1. tetragonal Nb₄VRu in P4/mmm: r²SCAN E_hull 68 meV atom⁻¹, cohesive energy 6.25 eV per atom, density of states at the Fermi energy 0.83 per eV per atom, band-structure Sommerfeld coefficient γ_band 11.76 mJ/(mol K²), ρ_calc 8.79 g/cm³
2. orthorhombic PdCuAu in Cmcm: r²SCAN E_hull 59 meV atom⁻¹, cohesive energy 3.89 eV per atom, density of states at the Fermi energy 0.29 per eV per atom, band-structure Sommerfeld coefficient γ_band 2.07 mJ/(mol K²), ρ_calc 13.77 g/cm³, energy of formation including the spin-orbit interaction -0.084 eV per atom
3. Heusler Ni₂ZrIn in Fm3̄m: r²SCAN E_hull 1 meV atom⁻¹, cohesive energy 4.79 eV per atom, density of states at the Fermi energy 0.80 per eV per atom, band-structure Sommerfeld coefficient γ_band 7.52 mJ/(mol K²), ρ_calc 8.72 g/cm³
4. ZrAl3-type Pd₃In in I4/mmm: r²SCAN E_hull 0.0 meV atom⁻¹, cohesive energy 4.18 eV per atom, density of states at the Fermi energy 0.19 per eV per atom, band-structure Sommerfeld coefficient γ_band 1.80 mJ/(mol K²), ρ_calc 11.28 g/cm³
5. orthorhombic ZrTiMn in Imma: r²SCAN E_hull 10 meV atom⁻¹, cohesive energy 4.61 eV per atom, density of states at the Fermi energy 0.99 per eV per atom, band-structure Sommerfeld coefficient γ_band 6.96 mJ/(mol K²), ρ_calc 5.89 g/cm³
6. Pd5Pt5In2 in C2/m: r²SCAN E_hull 21 meV atom⁻¹, cohesive energy 4.80 eV per atom, density of states at the Fermi energy 0.84 per eV per atom, band-structure Sommerfeld coefficient γ_band 23.8 mJ/(mol K²), ρ_calc 15.3 g/cm³, energy of formation including the spin-orbit interaction -0.314 eV per atom
7. rhombohedral YMg₂Au₄Al in R3̄m: r²SCAN E_hull 75 meV atom⁻¹, cohesive energy 3.75 eV per atom, density of states at the Fermi energy 0.33 per eV per atom, band-structure Sommerfeld coefficient γ_band 6.24 mJ/(mol K²), ρ_calc 10.47 g/cm³, energy of formation including the spin-orbit interaction -0.665 eV per atom
8. rhombohedral Sc₄Ru₂ZnSn in R3̄m: r²SCAN E_hull 67 meV atom⁻¹, cohesive energy 4.73 eV per atom, density of states at the Fermi energy 0.45 per eV per atom, band-structure Sommerfeld coefficient γ_band 8.48 mJ/(mol K²), ρ_calc 6.49 g/cm³, energy of formation including the spin-orbit interaction -0.553 eV per atom
9. orthorhombic V₁₂GaSi₃ in Pmmm: r²SCAN E_hull 14 meV atom⁻¹, cohesive energy 4.99 eV per atom, density of states at the Fermi energy 1.11 per eV per atom, band-structure Sommerfeld coefficient γ_band 41.8 mJ/(mol K²), ρ_calc 6.13 g/cm³
10. orthorhombic MgZr₃PdPt₂In₂ in Amm2: r²SCAN E_hull 21 meV atom⁻¹, cohesive energy 5.16 eV per atom, density of states at the Fermi energy 0.42 per eV per atom, band-structure Sommerfeld coefficient γ_band 8.82 mJ/(mol K²), ρ_calc 9.80 g/cm³, energy of formation including the spin-orbit interaction -0.827 eV per atom
11. YSc3Se4 in Cmmm: r²SCAN E_hull 37 meV atom⁻¹, cohesive energy 5.13 eV per atom, density of states at the Fermi energy 0.58 per eV per atom, band-structure Sommerfeld coefficient γ_band 10.96 mJ/(mol K²), ρ_calc 5.26 g/cm³
12. YPd3Zn9 in C2/m: r²SCAN E_hull 49 meV atom⁻¹, cohesive energy 2.69 eV per atom, density of states at the Fermi energy 0.36 per eV per atom, band-structure Sommerfeld coefficient γ_band 11.0 mJ/(mol K²), ρ_calc 8.18 g/cm³
13. monoclinic Ra₄IrI₄ in C2/m: r2SCAN+rVV10 E_hull 53 meV atom⁻¹, cohesive energy 3.60 eV per atom, density of states at the Fermi energy 0.30 per eV per atom, band-structure Sommerfeld coefficient γ_band 6.30 mJ/(mol K²), ρ_calc 6.27 g/cm³, energy of formation including the spin-orbit interaction -1.339 eV per atom
14. cubic VMnAl₂ in F4̄3m: r²SCAN E_hull 59 meV atom⁻¹, cohesive energy 4.06 eV per atom, density of states at the Fermi energy 0.48 per eV per atom, band-structure Sommerfeld coefficient γ_band 4.52 mJ/(mol K²), ρ_calc 4.78 g/cm³
15. rhombohedral MnAuSe₂ in R3̄m: r²SCAN E_hull 54 meV atom⁻¹, cohesive energy 3.41 eV per atom, density of states at the Fermi energy 0.27 per eV per atom, band-structure Sommerfeld coefficient γ_band 2.56 mJ/(mol K²), ρ_calc 7.31 g/cm³, energy of formation including the spin-orbit interaction -0.470 eV per atom
16. orthorhombic Sc₄GeCBi in Cmcm: r²SCAN E_hull 20 meV atom⁻¹, cohesive energy 5.11 eV per atom, density of states at the Fermi energy 0.69 per eV per atom, band-structure Sommerfeld coefficient γ_band 11.41 mJ/(mol K²), ρ_calc 5.50 g/cm³, energy of formation including the spin-orbit interaction -0.828 eV per atom
17. orthorhombic Pt₂SnBi in Pmmn: r²SCAN E_hull 3 meV atom⁻¹, cohesive energy 4.67 eV per atom, density of states at the Fermi energy 0.42 per eV per atom, band-structure Sommerfeld coefficient γ_band 3.92 mJ/(mol K²), ρ_calc 13.76 g/cm³, energy of formation including the spin-orbit interaction -0.366 eV per atom
18. orthorhombic MgAuZn₄ in Cmcm: r²SCAN E_hull 68 meV atom⁻¹, cohesive energy 1.98 eV per atom, density of states at the Fermi energy 0.30 per eV per atom, band-structure Sommerfeld coefficient γ_band 4.20 mJ/(mol K²), ρ_calc 8.26 g/cm³, energy of formation including the spin-orbit interaction -0.152 eV per atom
19. tetragonal Ta₂NbRu₃ in P4/mmm: r²SCAN E_hull 46 meV atom⁻¹, cohesive energy 7.22 eV per atom, density of states at the Fermi energy 0.57 per eV per atom, band-structure Sommerfeld coefficient γ_band 8.04 mJ/(mol K²), ρ_calc 13.19 g/cm³, energy of formation including the spin-orbit interaction -0.353 eV per atom
20. Zr2NbAl2 in P4/mbm: r²SCAN E_hull 113 meV atom⁻¹, cohesive energy 5.35 eV per atom, density of states at the Fermi energy 0.79 per eV per atom, band-structure Sommerfeld coefficient γ_band 9.30 mJ/(mol K²), ρ_calc 5.58 g/cm³
21. tetragonal ZrTiNb₂ in P4mm: r²SCAN E_hull 50 meV atom⁻¹, cohesive energy 5.76 eV per atom, density of states at the Fermi energy 1.33 per eV per atom, band-structure Sommerfeld coefficient γ_band 12.52 mJ/(mol K²), ρ_calc 7.01 g/cm³
22. tetragonal CaZn₄Ge₃ in P4/mmm: r²SCAN E_hull 62 meV atom⁻¹, cohesive energy 2.65 eV per atom, density of states at the Fermi energy 0.17 per eV per atom, band-structure Sommerfeld coefficient γ_band 3.20 mJ/(mol K²), ρ_calc 5.79 g/cm³
23. tetragonal YCuSb₂ in P4/nmm: r²SCAN E_hull 0.0 meV atom⁻¹, cohesive energy 3.98 eV per atom, density of states at the Fermi energy 0.30 per eV per atom, band-structure Sommerfeld coefficient γ_band 2.84 mJ/(mol K²), ρ_calc 7.19 g/cm³, energy of formation including the spin-orbit interaction -0.700 eV per atom
24. orthorhombic Ni₆B₂P in Immm: r²SCAN E_hull 72 meV atom⁻¹, cohesive energy 5.16 eV per atom, density of states at the Fermi energy 0.47 per eV per atom, band-structure Sommerfeld coefficient γ_band 10.08 mJ/(mol K²), ρ_calc 8.04 g/cm³
25. cubic YbOsF₆ in Fm3̄m: r²SCAN E_hull 155 meV atom⁻¹, cohesive energy 4.70 eV per atom, density of states at the Fermi energy 0.76 per eV per atom, band-structure Sommerfeld coefficient γ_band 14.32 mJ/(mol K²), ρ_calc 5.45 g/cm³, energy of formation including the spin-orbit interaction -2.794 eV per atom
26. YbCu3Fe4O12 in Im-3: r2SCAN+U E_hull 35 meV atom⁻¹, density of states at the Fermi energy 0.21 per eV per atom, band-structure Sommerfeld coefficient γ_band 10.2 mJ/(mol K²), ρ_calc 6.50 g/cm³, energy of formation including the spin-orbit interaction -1.549 eV per atom
27. Mg2ZnAl2 in P4/mbm: r²SCAN E_hull 99 meV atom⁻¹, cohesive energy 2.38 eV per atom, density of states at the Fermi energy 0.30 per eV per atom, band-structure Sommerfeld coefficient γ_band 3.55 mJ/(mol K²), ρ_calc 2.91 g/cm³
28. tetragonal Pd₁₄AgSn in P4/mmm: r²SCAN E_hull 6 meV atom⁻¹, cohesive energy 4.11 eV per atom, density of states at the Fermi energy 1.24 per eV per atom, band-structure Sommerfeld coefficient γ_band 46.9 mJ/(mol K²), ρ_calc 11.64 g/cm³, energy of formation including the spin-orbit interaction -0.140 eV per atom
29. monoclinic LaMoON₂ in P2₁/c: r²SCAN E_hull 0.0 meV atom⁻¹, cohesive energy 6.17 eV per atom, density of states at the Fermi energy 0.14 per eV per atom, band-structure Sommerfeld coefficient γ_band 1.65 mJ/(mol K²), ρ_calc 7.28 g/cm³
30. orthorhombic SrInBi₄ in Cmcm: r2SCAN+rVV10 E_hull 120 meV atom⁻¹, cohesive energy 2.72 eV per atom, density of states at the Fermi energy 0.61 per eV per atom, band-structure Sommerfeld coefficient γ_band 8.70 mJ/(mol K²), ρ_calc 8.72 g/cm³, energy of formation including the spin-orbit interaction -0.265 eV per atom
31. orthorhombic Sc₃HfZr₂ in Pmmn: r²SCAN E_hull 82 meV atom⁻¹, cohesive energy 4.90 eV per atom, density of states at the Fermi energy 1.24 per eV per atom, band-structure Sommerfeld coefficient γ_band 17.52 mJ/(mol K²), ρ_calc 5.76 g/cm³, energy of formation including the spin-orbit interaction 0.064 eV per atom
32. tetragonal SrNiPdGa₂ in I4̄m2: r²SCAN E_hull 73 meV atom⁻¹, cohesive energy 3.79 eV per atom, density of states at the Fermi energy 0.60 per eV per atom, band-structure Sommerfeld coefficient γ_band 7.10 mJ/(mol K²), ρ_calc 6.78 g/cm³